DFT results

- InGaS3 [Cmc21]: r2SCAN+rVV10 constant-volume specific heat capacity at 298 K 0.401 J/(g K)
- ordered ZnTe0.5Se0.5 [P-4m2], Te-site vacancy: DD-RSH-CAM (remark: further charges may be stable) E(0/2+) - E_VBM 1.08 eV, E_CBM - E(0/2+) 1.35 eV, E(2−/0) - E_VBM 1.88 eV, E_CBM - E(2−/0) 0.55 eV
- Co2SnPb3 [Fmm2]: HSE06 computed energy band gap 0.00 eV
- CdSnAs2(110) (I-42d) on top of AlInAs2(112) (P-4m2) [zincblende (110)], fit 2: r2SCAN+rVV10 work of separation (WoS) 1.46 J m⁻², shortest interatomic distance across the interface 2.43 angstrom, interface dipole energy -0.04 eV
- RaCeCl4 [C2/c]: HSE06 computed minimum direct energy gap 1.01 eV
- diamond (carbon), substitutional Sn dopant neighboring a substitutional N dopant: r²SCAN binding energy (N_C[+] + Sn_C[0] ⇌ (N_C-Sn_C)[+], isolated defects minus complex) 1.58 eV, binding energy (N_C[0] + Sn_C[0] ⇌ (N_C-Sn_C)[0], isolated defects minus complex) 1.54 eV, binding energy (N_C[−] + Sn_C[0] ⇌ (N_C-Sn_C)[−], isolated defects minus complex) 2.29 eV
- Cd3BiCl3 [Pm]: r²SCAN (remark: doubtful: the cells may differ in a second way, such as a distortion that only some of them made, so their differences needn't come from the stated change) CBM effective mass 0.26 mₑ
- YCuW2O8 [P-1], N substitutional on O, 2i site at (0.46, 0.3, 0.52), under the growth conditions most favorable for the defect: r2SCAN with HSE06 band edges (remark: further charges may be stable) E_form at the VBM (q = 0) 3.12 eV, E_form at the VBM (q = -1) 3.70 eV
- RbZn4P3 [P4/mmm]: HSE06 + spin-orbit coupling intrinsic σ/τ along the a axis at 600 K 0.0015 ×10¹⁸ per Ω m s, intrinsic σ/τ along the a axis at 900 K 0.055 ×10¹⁸ per Ω m s, σcc/τ at zero doping and T = 900 K 0.0012 ×10¹⁸ per Ω m s
- Rb3Cr2NpSe6 [C2/m]: r2SCAN+rVV10 effective mass mn* for electrons 19° away from [10−1] 1.8 mₑ, me* along b 2.6 mₑ, effective mass mn* for electrons 8° away from [101] 5.1 mₑ
- SiCl3 [R-3], at a pressure of 4 GPa: optPBE-vdW volume 23.7 Å3/atom
- LiAg5F8 [C2]: r2SCAN shifted to the HSE06 gap refractive index nc at 589 nm 0.84, refractive index n at 589 nm for polarisation normal to (100) 1.14, b-axis refractive index at 589 nm 1.32
- Zr3Pd2Cu [Cmmm]: PBEsol computed energy band gap 0.00 eV
- CuMg2V2O8 [P21/c]: r²SCAN electric field gradient (EFG) Vzz at copper nuclei -14.4 ×10²¹ V/m², EFG asymmetry parameter η at the Cu site 0.17, unsigned quadrupole coupling constant (QCC) of Cu 76.6 MHz, Cu NQR frequency ν_NQR (highest line) 38.5 MHz, electric field gradient (EFG) Vzz at magnesium nuclei 0.61 ×10²¹ V/m², EFG asymmetry parameter η at the Mg site 0.72
- Mg2AlTaN4 [Pmn21], holes: r2SCAN + spin-orbit coupling S at carrier concentration 1e+18 cm⁻³ and T = 300 K 634 μV K⁻¹, S at carrier concentration 1e+19 cm⁻³ and T = 300 K 437 μV K⁻¹, S at carrier concentration 1e+20 cm⁻³ and T = 300 K 252 μV K⁻¹, S at carrier concentration 1e+21 cm⁻³ and T = 300 K 129 μV K⁻¹
- Zr3NbZn2 [P4/mmm]: r²SCAN DOS(EF) 0.88 per eV per atom
- Ba5Ti2Re2O13 [Cmcm], (010) surface: r²SCAN surface energy per unit area 0.44 J m⁻²
- B6As5Sb [Pm]: PBEsol computed energy band gap 0.82 eV
- V2CoPt6 [Fmmm]: r²SCAN magnitude of ms(V) with SOC 1.16 μB, magnitude of ms(Co) with SOC 1.96 μB
- NaLiTlCl3 [P21/m]: r2SCAN+rVV10 me* along b 0.64 mₑ, me* at 6° from a 0.80 mₑ, electron effective mass in a direction tilted 6 degrees from the perpendicular to the ab plane 2.2 mₑ
- silver hexafluorotantalate [P42/mcm], conduction electrons: r2SCAN + spin-orbit coupling (remark: The electrons are so heavy that they may hop rather than move in bands, which the calculation assumes) S at carrier concentration 1e+18 cm⁻³ and T = 600 K -794 μV K⁻¹, S at carrier concentration 1e+19 cm⁻³ and T = 600 K -596 μV K⁻¹, S at carrier concentration 1e+20 cm⁻³ and T = 600 K -398 μV K⁻¹, S at carrier concentration 1e+21 cm⁻³ and T = 600 K -210 μV K⁻¹
- Cr2Al [I4/mmm]: r²SCAN perceptual lightness L* 77, CIE 1976 a* coordinate -2, yellowness (b*) -2, CIELAB chroma 3
- La3YBi4 [Cmmm]: PBEsol volume 34.0 Å3/atom
- Sc12Ni6Sn [Im-3]: r²SCAN total spin magnetic moment with spin-orbit coupling 1.47 μB per formula unit